DFT results

Na2ZnH4 (space group P21/m) was studied in r2SCAN, where its conventional cell volume (Z = 2) equals 181.9 Å³.
Within PBEsol, Ge2BiSbTe5 (space group Cm) is found to have a conventional cell volume (18 atoms) of 548.2 Å³ and a volume per atom of 30.46 Å³.
Ba3Ga2WO9 (space group P-3m1) was studied in PET-OMat-S+D3(BJ) (machine-learned potential), where its conventional cell volume (Z = 1) equals 199.0 Å³.
InAlGa2P3Sb (space group Pm) was studied in HSE06, where its conventional cell volume (8 atoms) equals 189.4 Å³.
Fe7Co (space group I4/mmm) was studied in MEAM (force field), where its conventional cell volume (Z = 2) equals 186.8 Å³.
C3H9ClSn (space group P21/m) was studied in r2SCAN+D3(BJ), where its conventional cell volume equals 323.7 Å³, its number of formula units Z equals 2 and its volume per atom equals 11.56 Å³.
Within r2SCAN+rVV10, Cs2WCl6 (space group I4/mmm) is found to have a conventional cell volume of 527.9 Å³, a number of atoms in the cell of 18 and a volume per atom of 29.33 Å³.
Within PET-OMat-S (machine-learned potential), Hg4Zn3Se2Te5 (space group R3m) is found to have a conventional cell volume (hexagonal axes, Z = 3) of 1343 Å³.
Within SCAN+rVV10, In5GaAs6 (space group P-4m2) is found to have a conventional cell volume of 325.1 Å³ and a number of formula units Z of 1.
Within r2SCAN+rVV10, CsMgAs (space group P4/nmm) is found to have a conventional cell volume of 181.3 Å³, a number of formula units Z of 2 and a volume per atom of 30.21 Å³.
Within r2SCAN, Ga3AlN2As2 (space group P3m1) is found to have a conventional cell volume of 130.8 Å³ and a number of formula units Z of 1.
Nb3Mo2Ru (space group P4/mmm) was studied in PBEsol, where its conventional cell volume (6 atoms) equals 96.27 Å³.